DFT results

Na2SbF5 (P212121)
functional: r2SCAN
electron occupation of the 5s subshell per antimony atom: 1.6
occupied Sb 5s band center relative to the valence band maximum: -5.16 eV
electron occupation of the 5p subshell per antimony atom: 1.2
occupied Sb 5p band center relative to the valence band maximum: -3.67 eV
electron occupation of the 2p subshell per fluorine atom: 5.7
occupied F 2p band center relative to the valence band maximum: -3.25 eV

Ba2Mn(OH)6 (P2_1/c, No. 14)
functional: r²SCAN+U
electron occupation of the 5p subshell per barium atom: 5.9
occupied Ba 5p band center relative to the valence band maximum: -11.98 eV
electron occupation of the 3d subshell per manganese atom: 5.2
occupied Mn 3d band center relative to the valence band maximum: -2.52 eV
electron occupation of the 2p subshell per oxygen atom: 5.2
occupied O 2p band center relative to the valence band maximum: -3.88 eV

CrO(PO4) (P-1)
functional: r²SCAN+U
electron occupation of the 3d subshell per chromium atom: 3.9
occupied Cr 3d band center relative to the valence band maximum: -4.03 eV
electron occupation of the 3p subshell per phosphorus atom: 1.0
occupied P 3p band center relative to the valence band maximum: -5.44 eV
electron occupation of the 2p subshell per oxygen atom: 4.8
occupied O 2p band center relative to the valence band maximum: -3.26 eV

YRhIr2B (P4/mmm, No. 123)
functional: r2SCAN
electron occupation of the 2p subshell per boron atom: 2.6
DOS-weighted average of E − EF over occupied B 2p states: -5.14 eV

ordered Cs3AuI0.5Br1.5 (C2/m, No. 12)
functional: r²SCAN+rVV10
electron occupation of the 5p subshell per cesium atom: 6.0
occupied Cs 5p band center relative to the valence band maximum: -7.32 eV
electron occupation of the 5d subshell per gold atom: 10
occupied Au 5d band center relative to the valence band maximum: -1.01 eV
electron occupation of the 5p subshell per iodine atom: 5.7
occupied I 5p band center relative to the valence band maximum: -0.84 eV

Hf4Co2In3Ga2 (P2/m)
functional: r2SCAN
electron occupation of the 5p subshell per indium atom: 2.2
DOS-weighted average of E − EF over occupied In 5p states: -3.22 eV
electron occupation of the 4s subshell per gallium atom: 1.1
DOS-weighted average of E − EF over occupied Ga 4s states: -6.79 eV
electron occupation of the 4p subshell per gallium atom: 2.3
DOS-weighted average of E − EF over occupied Ga 4p states: -3.03 eV

Hf6Ga2B (P-62m, No. 189)
functional: r2SCAN
electron occupation of the 5d subshell per hafnium atom: 3.0
DOS-weighted average of E − EF over occupied Hf 5d states: -1.56 eV
electron occupation of the 4s subshell per gallium atom: 1.1
DOS-weighted average of E − EF over occupied Ga 4s states: -6.55 eV
electron occupation of the 4p subshell per gallium atom: 2.5
DOS-weighted average of E − EF over occupied Ga 4p states: -2.22 eV

Cu2BS3 (Cc, No. 9)
functional: r2SCAN
electron occupation of the 3d subshell per copper atom: 9.6
DOS-weighted average of E − EF over occupied Cu 3d states: -2.45 eV
electron occupation of the 2p subshell per boron atom: 2.3
electron occupation of the 3p subshell per sulfur atom: 4.6
DOS-weighted average of E − EF over occupied S 3p states: -4.26 eV

KTlBeCl4 (P2_1/m, No. 11)
functional: r²SCAN+rVV10
electron occupation of the 3p subshell per potassium atom: 6.0
occupied K 3p band center relative to the valence band maximum: -11.45 eV
electron occupation of the 6s subshell per thallium atom: 1.9
occupied Tl 6s band center relative to the valence band maximum: -2.54 eV
electron occupation of the 6p subshell per thallium atom: 0.7
electron occupation of the 3p subshell per chlorine atom: 5.5

Sr3LaP3 (P2_13, No. 198)
functional: r²SCAN+rVV10
electron occupation of the 5d subshell per lanthanum atom: 2.1
electron occupation of the 4f subshell per lanthanum atom: 0.2
occupied La 4f band center relative to the valence band maximum: -0.96 eV
electron occupation of the 3p subshell per phosphorus atom: 4.6
occupied P 3p band center relative to the valence band maximum: -1.27 eV

KTlTeF6 (P-31c, No. 163)
functional: r2SCAN
electron occupation of the 5s subshell per tellurium atom: 1.8
occupied Te 5s band center relative to the valence band maximum: -8.48 eV
electron occupation of the 5p subshell per tellurium atom: 1.4
occupied Te 5p band center relative to the valence band maximum: -6.35 eV
electron occupation of the 2p subshell per fluorine atom: 5.6
occupied F 2p band center relative to the valence band maximum: -4.11 eV

Sc2TaRu5Si2 (P4/mbm, No. 127)
functional: r2SCAN
electron occupation of the 3d subshell per scandium atom: 1.7
DOS-weighted average of E − EF over occupied Sc 3d states: -1.95 eV
electron occupation of the 5d subshell per tantalum atom: 3.7
DOS-weighted average of E − EF over occupied Ta 5d states: -2.76 eV
electron occupation of the 4d subshell per ruthenium atom: 7.5
DOS-weighted average of E − EF over occupied Ru 4d states: -2.44 eV

EuGa2As2O7 (R32, No. 155)
functional: r2SCAN
electron occupation of the 5d subshell per europium atom: 0.7
occupied Eu 5d band center relative to the valence band maximum: -6.65 eV
electron occupation of the 4f subshell per europium atom: 7.0
occupied Eu 4f band center relative to the valence band maximum: -0.04 eV
electron occupation of the 4s subshell per gallium atom: 0.5
occupied Ga 4s band center relative to the valence band maximum: -9.81 eV

HfFeSn (P-62m, No. 189)
functional: r2SCAN
electron occupation of the 5p subshell per tin atom: 3.0
DOS-weighted average of E − EF over occupied Sn 5p states: -3.49 eV

LaCoPdGe2 (I-4m2, No. 119)
functional: r2SCAN
electron occupation of the 5d subshell per lanthanum atom: 2.2
DOS-weighted average of E − EF over occupied La 5d states: -2.49 eV
electron occupation of the 4f subshell per lanthanum atom: 0.2
DOS-weighted average of E − EF over occupied La 4f states: -1.93 eV
electron occupation of the 3d subshell per cobalt atom: 7.8
DOS-weighted average of E − EF over occupied Co 3d states: -2.23 eV

K2Fe4Cm2O11 (Cmmm, No. 65)
functional: r²SCAN+U
Cm 5f orbital occupancy per atom: 7.1
centroid of the occupied Cm 5f PDOS (EF = 0): -1.50 eV
electron occupation of the 2p subshell per oxygen atom: 5.0
DOS-weighted average of E − EF over occupied O 2p states: -3.00 eV

ordered Ba3BiSb0.5P0.5 (P2_1/c, No. 14)
functional: r²SCAN+rVV10
electron occupation of the 5s subshell per antimony atom: 1.8
occupied Sb 5s band center relative to the valence band maximum: -7.42 eV
electron occupation of the 5p subshell per antimony atom: 5.0
occupied Sb 5p band center relative to the valence band maximum: -0.62 eV
electron occupation of the 3p subshell per phosphorus atom: 5.0
occupied P 3p band center relative to the valence band maximum: -0.87 eV

C32H26Mn2N4O10 (P-1, No. 2)
functional: r²SCAN+rVV10
electron occupation of the 2p subshell per nitrogen atom: 3.3
occupied N 2p band center relative to the valence band maximum: -5.59 eV
electron occupation of the 1s subshell per hydrogen atom: 0.6
occupied H 1s band center relative to the valence band maximum: -7.03 eV
electron occupation of the 3d subshell per manganese atom: 5.2
occupied Mn 3d band center relative to the valence band maximum: -1.97 eV

BeMoN2 (P6_3mc, No. 186)
functional: r2SCAN
electron occupation of the 4d subshell per molybdenum atom: 4.3
occupied Mo 4d band center relative to the valence band maximum: -4.21 eV
electron occupation of the 2p subshell per nitrogen atom: 4.1
occupied N 2p band center relative to the valence band maximum: -4.75 eV

K3BiNp2Se6 (C2/m, No. 12)
functional: r²SCAN+rVV10
electron occupation of the 5f subshell per neptunium atom: 4.2
occupied Np 5f band center relative to the valence band maximum: -0.42 eV
electron occupation of the 4p subshell per selenium atom: 4.8
occupied Se 4p band center relative to the valence band maximum: -2.66 eV

Ca2LaGa4 (Immm, No. 71)
functional: r2SCAN
electron occupation of the 4p subshell per gallium atom: 2.6
DOS-weighted average of E − EF over occupied Ga 4p states: -1.85 eV

Na6RuF12 (P-1)
functional: r2SCAN
electron occupation of the 4d subshell per ruthenium atom: 5.2
occupied Ru 4d band center relative to the valence band maximum: -5.06 eV
electron occupation of the 2p subshell per fluorine atom: 5.6
occupied F 2p band center relative to the valence band maximum: -2.34 eV

Ga2PoSe4 (I4/m, No. 87)
functional: r²SCAN+rVV10
electron occupation of the 4s subshell per gallium atom: 1.0
occupied Ga 4s band center relative to the valence band maximum: -7.19 eV
electron occupation of the 4p subshell per gallium atom: 1.7
electron occupation of the 6p subshell per polonium atom: 3.6
occupied Po 6p band center relative to the valence band maximum: -2.20 eV
electron occupation of the 4p subshell per selenium atom: 4.4

Na3BiCl6 (R-3, No. 148)
functional: r²SCAN+rVV10
electron occupation of the 6s subshell per bismuth atom: 2.0
occupied Bi 6s band center relative to the valence band maximum: -8.64 eV
electron occupation of the 6p subshell per bismuth atom: 1.8
electron occupation of the 3p subshell per chlorine atom: 5.6
occupied Cl 3p band center relative to the valence band maximum: -1.46 eV

ZrFeAl2 (P2_1/m, No. 11)
functional: r2SCAN
electron occupation of the 4d subshell per zirconium atom: 3.1
DOS-weighted average of E − EF over occupied Zr 4d states: -2.04 eV
electron occupation of the 3d subshell per iron atom: 6.8
DOS-weighted average of E − EF over occupied Fe 3d states: -2.33 eV
electron occupation of the 3p subshell per aluminum atom: 2.4
DOS-weighted average of E − EF over occupied Al 3p states: -3.04 eV

C4H12F3FeN2O4S (P-1)
functional: r²SCAN+rVV10
electron occupation of the 2p subshell per carbon atom: 2.9
occupied C 2p band center relative to the valence band maximum: -4.90 eV
electron occupation of the 2p subshell per oxygen atom: 4.9
occupied O 2p band center relative to the valence band maximum: -2.82 eV
electron occupation of the 3p subshell per sulfur atom: 1.2
occupied S 3p band center relative to the valence band maximum: -6.02 eV

Hf2Ru5InB2 (P4/mbm, No. 127)
functional: r2SCAN
electron occupation of the 5d subshell per hafnium atom: 2.7
DOS-weighted average of E − EF over occupied Hf 5d states: -2.58 eV
electron occupation of the 4d subshell per ruthenium atom: 7.3
DOS-weighted average of E − EF over occupied Ru 4d states: -2.43 eV
electron occupation of the 5s subshell per indium atom: 1.0
DOS-weighted average of E − EF over occupied In 5s states: -6.53 eV

RbAg(NO3)2 (P2_1/c, No. 14)
functional: r2SCAN
electron occupation of the 4p subshell per rubidium atom: 6.0
occupied Rb 4p band center relative to the valence band maximum: -9.07 eV
electron occupation of the 4d subshell per silver atom: 9.9
occupied Ag 4d band center relative to the valence band maximum: -1.15 eV
electron occupation of the 2p subshell per nitrogen atom: 1.8
occupied N 2p band center relative to the valence band maximum: -8.29 eV

Cs2P3 (Fmmm, No. 69)
functional: r²SCAN+rVV10
electron occupation of the 5p subshell per cesium atom: 6.0
occupied Cs 5p band center relative to the valence band maximum: -9.47 eV
electron occupation of the 3p subshell per phosphorus atom: 3.8
occupied P 3p band center relative to the valence band maximum: -3.38 eV

YbPd2Al3 (P6/mmm, No. 191)
functional: r2SCAN
electron occupation of the 3p subshell per aluminum atom: 2.2
DOS-weighted average of E − EF over occupied Al 3p states: -3.34 eV

C9H7NS2 (P2_1/c, No. 14)
functional: r²SCAN+rVV10
electron occupation of the 3p subshell per sulfur atom: 4.1
occupied S 3p band center relative to the valence band maximum: -2.75 eV

KSr2YI8 (P2/m, No. 10)
functional: r²SCAN+rVV10
electron occupation of the 3p subshell per potassium atom: 6.0
occupied K 3p band center relative to the valence band maximum: -12.43 eV
electron occupation of the 4d subshell per yttrium atom: 1.7
electron occupation of the 5p subshell per iodine atom: 5.6
occupied I 5p band center relative to the valence band maximum: -1.17 eV